DFT results

Compound; Space group; Case; Method; Remark; Result
Pb3GaCl7; C2/m; -; r²SCAN shifted to the HSE06 gap with spin–orbit coupling; -; "refractive index at 589 nm (at 9° from c) 2.18; refractive index at 589 nm (nearly perpendicular to the bc plane) 2.24; refractive index at 589 nm (along b) 2.30"
Bi2AuNpO8; P-1; -; DFT-HSE06; -; calculated band gap 2.19 eV
AlInAs2(100) [zincblende (110)] grown on Rb2O(111); -; -; r²SCAN+rVV10; -; "work of separation 0.339 J/m²; shortest distance across 3.51 Å; interface dipole 2.60 eV"
Pd3Ag2S; No. 213; (001) surface plane, 3.6 Å thin film; DFT-r2SCAN; -; "mean distance to the nearest neighbour 2.424 Å; distance between the film's outermost nuclei 2.819 Å; shortest distance between two atoms 2.288 Å"
Sr3Y3MgS8; R-3m; -; r²SCAN+rVV10; -; "field gradient Vzz (Mg) 0.08 ×10²¹ V/m²; field gradient's asymmetry (Mg) 0.00; quadrupole coupling size (Mg) 0.377 MHz; highest NQR line (Mg) 0.113 MHz"
Co73Hf20Zr7 metallic glass; -; -; DFT-r2SCAN; "a learned potential made the glass; this method failed its lab check"; vibrational thermal conductivity at 300 K 0.57 W/(m K)
Rb2LiDyBr6; No. 225; -; r²SCAN+rVV10; has imaginary modes; "most imaginary phonon frequency -30 cm-1; highest phonon frequency 271 cm-1; highest longitudinal phonon frequency at gamma 269 cm-1"
P4/nmm SnO(001) on I4/mcm Ba3SiO5(110); -; -; r²SCAN+rVV10; -; "work of separation 0.541 J/m²; shortest distance across 2.05 Å; interface dipole 2.00 eV"
Sr2Mg2P3; No. 12; for T = 600 K; DFT-r2SCAN; -; "frequency below which heat is carried (50%) 51 cm-1; frequency below which heat is carried (90%) 164 cm-1"
NaVCl2F4; C2/m; -; r²SCAN shifted to the HSE06 gap; -; "refractive index at long wavelengths 1.83; electronic permittivity 3.34; refractive index at 589 nm 2.07; birefringence at long wavelengths 0.538; birefringence at 589 nm 0.943; onset of direct absorption at 1 per μm 2.63 eV"
Ba2VO4; No. 139; (100) biaxial strain, ε∥ = +3%, ε⊥ = 0; DFT-HSE06; -; net moment 0.14 μB per atom
Ga4Al2O7; No. 36; -; DFT-HSE06; -; "calculated least direct gap 4.17 eV; calculated band gap with spin-orbit coupling 4.17 eV; density 4.06 g/cm³; energy above competing phases 33 meV/atom"
Zr2Si(001) grown on ScNi2(100); -; -; r²SCAN+rVV10; -; "work of separation 4.04 J/m²; shortest distance across 2.35 Å; contact potential 0.473 eV"
FePd4Au; Pmmm; spins parallel; DFT-HSE06; -; net moment 0.73 μB per atom
Mn7Sn(PO4)12; No. 1; -; r²SCAN+U; -; "mean Bader basin volume (Mn) 6.5 Å³; mean Bader basin volume (Sn) 9.4 Å³; mean Bader basin volume (P) 2.7 Å³; mean Bader basin volume (O) 14.5 Å³"
SrCaHfSnO6; F-43m; -; DFT-HSE06; -; calculated band gap 5.51 eV
La2ZnSnS5; No. 36; holes; HSE06 with spin–orbit coupling; -; "Seebeck coefficient at 300 K (doping 1e+18 per cm³) 525 μV/K; Seebeck coefficient at 300 K (doping 1e+19 per cm³) 330 μV/K; Seebeck coefficient at 300 K (doping 1e+20 per cm³) 155 μV/K; Seebeck coefficient at 300 K (doping 1e+21 per cm³) 54 μV/K"
BaCu2BiSb; No. 129; -; r²SCAN+rVV10; -; "interband ε2 (0.5 eV) 39; interband ε2 (0.75 eV) 21; interband ε2 (1 eV) 12; interband ε2 (1.25 eV) 6.7; interband ε2 (1.5 eV) 4.9; interband ε2 (2 eV) 10"
Sc3CoRuNi; No. 139; -; DFT-PBEsol; -; volume 15.2 Å³ per atom
Fe2Co3; -; (0001) film, about 10 Å thick ({111} on the underlying cubic axes), with Ru for the outermost Fe; DFT (LDA); -; "density of states within about 0.2 eV of the Fermi level 1.487 states/eV per atom; spin polarisation near the Fermi level -4.51 %; largest spin moment on one atom 1.144 μB"
LaCuOS(102) grown on CuInS2(110); -; -; r²SCAN+rVV10; -; "work of separation 0.909 J/m²; shortest distance across 2.08 Å; interface dipole -1.04 eV"
EuRhF6; No. 225; -; DFT-r2SCAN; -; calculated least direct gap 0.14 eV
PbCu2O3; No. 59; -; DFT-r2SCAN; doubtful; lattice constant c 3.940 Å
W2Ni3P; No. 166; -; DFT-r2SCAN; -; "density 13.45 g/cm³; cohesive energy 5.79 eV/atom; states at Fermi level 0.65 per eV per atom"